Computed values

Within r2SCAN, K₂CuAuI₆ [I4/mmm, #139] is found to have a CBM effective mass of 0.33 m_0.

Within AM05, PtV [P4/mmm] is found to have a density of states N(E) averaged over approximately E_F ± 0.4 eV of 0.803 states/eV per atom.

Rb₂SrSnBr₆ [P2₁/c, #14] was studied in r2SCAN+rVV10, where its energy above the ground-state hull equals 39 meV atom⁻¹, its crystal binding energy relative to isolated atoms equals 3.37 eV atom⁻¹, its ρ_calc equals 3.89 g/cm³ and its formation energy with SOC equals -1.765 eV atom⁻¹.

Within r2SCAN+rVV10, C₂H₈Hg₃NSb₃Se₈ [Aem2, #39] is found to have a ΔE(VB1–VB2) of 0.00 eV.

Within r2SCAN, WIr₂Zn [P4/mmm, #123] is found to have a Drude plasma frequency of 6.87 eV, a v_F,rms of 7.80 ×10⁵ m/s, a figure of merit ρ_0λ of 8.53 ×10⁻¹⁶ Ω m², an ω_p,min of 6.33 eV, a Drude plasma energy (maximum over directions) of 7.12 eV and a product of resistivity and electron mean free path along the most favourable axis of 7.85 ×10⁻¹⁶ Ω m².

Li3NpGe2Se6 [C2/m] was studied in HSE06, where its theoretical bandgap energy equals 0.00 eV.

Within r2SCAN+rVV10, ScBeAs [P-6m2, #187] is found to have a net spin moment of 0.00 Bohr magnetons per atom.

Within r2SCAN with HSE06 band edges, an O vacancy defect in Tb₃WO₆(BO₃) [P6₃, #173] (site 6c at 0.2 0.73 0.67) (remark: further charges may be stable; 4f levels left out) is found to have a trap level E_t − E_v (+/2+) of 3.52 eV, a trap depth E_c − E_t (+/2+) of 1.35 eV, a trap level E_t − E_v (0/+) of 3.77 eV and a trap depth E_c − E_t (0/+) of 1.09 eV.

Within r2SCAN, MgCuAgZn [F-43m, #216] is found to have a mean Mg Bader volume of 5.6 Å3, a mean Cu Bader volume of 17.8 Å3, a mean Ag Bader volume of 21.9 Å3 and a mean Zn Bader volume of 15.2 Å3.

AcNbO4 [I41/a] was studied in r2SCAN, where its K_0 equals 110 GPa.

Within HSE06+D3, C₂N₄O₄Te₃ [C2/c, #15] (-1.2% uniaxial strain along [010]) is found to have a volume of 18.7 Å³ per atom.

Rb₂NaScI₆ [Fm-3m, #225] was studied in r2SCAN+rVV10, where its volume equals 41.2 Å³ per atom.

Within r2SCAN+rVV10, La₂GeSb [Cmcm, #63] is found to have a modulus of rigidity (G) of 32.3 GPa, a Young's modulus of 81.9 GPa, a transverse contraction ratio of 0.27, a ρ_calc of 6.29 g/cm³, an incompressibility K of 57.4 GPa and a universal anisotropy index A^U of 1.7.

Within HISS, Pb₄CGe₃ [P3m1, #156] (remark: without LO-TO splitting) is found to have an ω_max(Γ) of 480 cm⁻¹.

Within r2SCAN, Sr2PdSn6 [P-3m1] is found to have a modulus of rigidity (G) of 21.0 GPa, a Young's modulus of 55.2 GPa, a transverse contraction ratio of 0.32, a ρ_calc of 6.80 g/cm³, an incompressibility K of 49.7 GPa and a universal anisotropy index A^U of 0.23.

Nb5Si3B [P63/mcm] was studied in r2SCAN, where its SC gap equals 0.20 meV, its superconducting gap spread equals 29 %, its λ_L equals 67 nm, its coherence length in the superconducting state equals 270 nm, its electronic specific heat coefficient γ including electron-phonon enhancement equals 15 mJ/(K² mol of formula units) and its D(E_F) including both spins equals 0.47 per eV per atom.